{"formula": "Mn4Co3Ni", "sg": "I4/mmm", "xc": "DFT (PBEsol)", "unit cell volume [Å³]": 181.2, "number of atoms in the cell": 16}
{"formula": "Bi2Sb2STeSe4", "sg": "Pm", "xc": "PBE+D3(BJ)", "unit cell volume [Å³]": 278.0, "number of formula units Z": 1}
{"formula": "Co5NiAl6", "sg": "Cmmm", "xc": "DFT (r2SCAN)", "unit cell volume [Å³]": 271.8, "number of atoms in the cell": 24}
{"formula": "Hf2CSn", "sg": "R-3m", "xc": "r²SCAN+SOC", "unit cell volume (hexagonal axes, Z = 3) [Å³]": 209.7}
{"formula": "La2V2Ge3", "sg": "Ima2", "xc": "DFT (r2SCAN)", "unit cell volume [Å³]": 658.6, "number of atoms in the cell": 28, "volume per atom [Å³]": 23.52}
{"formula": "GeSi2O6", "sg": "I-42d", "xc": "DFT (r2SCAN)", "unit cell volume (Z = 4) [Å³]": 542.9}
{"formula": "SiH3(NH2)", "sg": "Cmc2_1", "xc": "r²SCAN+D4", "unit cell volume (Z = 4) [Å³]": 294.3}
{"formula": "PdPtF6", "sg": "R-3", "xc": "PET-OMat-S (machine-learned potential)", "unit cell volume (hexagonal axes) [Å³]": 334.3, "number of atoms in the cell": 24}